PET-OMat-S (machine-learned potential) gives CeSF (P4/nmm) a unit-cell volume (Z = 2) of 110.3 Å³.

LDA predicts that In3AlSe4 (Pm-3m) has a unit-cell volume of 182.8 Å³ and a number of formula units Z of 1.

PET-OMat-S (machine-learned potential) gives Cu3Sc3SeS5 (P31m) a unit-cell volume of 225.9 Å³ and a number of formula units Z of 1.

r2SCAN predicts that Al3Pt2Sc2Si (Cm) has a unit-cell volume of 268.2 Å³ and a number of atoms in the cell of 16.

PBEsol predicts that SnCoMg (P4/nmm) has a unit-cell volume (6 atoms) of 106.6 Å³.

PET-MAD-S 1.6+D3(BJ) (machine-learned potential) gives InGaSe2 (P63mc) a unit-cell volume of 215.1 Å³, a number of atoms in the cell of 8 and a volume per atom of 26.89 Å³.

r2SCAN gives TaTlCs2S4 (Cmc21) a unit-cell volume of 1109 Å³ and a number of formula units Z of 4.

r2SCAN gives WSnSr2O6 (P21) a unit-cell volume of 308.2 Å³ and a number of formula units Z of 2.

PBE predicts that MnRuCo2Si2 (P-3m1) has a unit-cell volume of 70.92 Å³ and a number of formula units Z of 1.

r2SCAN predicts that W2TeO9 (P4/mmm) has a unit-cell volume (Z = 1) of 163.2 Å³.

PBEsol predicts that SnNi6Nb (P4/mmm) has a unit-cell volume of 97.44 Å³, a number of atoms in the cell of 8 and a volume per atom of 12.18 Å³.

PBEsol gives rock-salt burnt lime (Fm-3m) a unit-cell volume (8 atoms) of 108.9 Å³.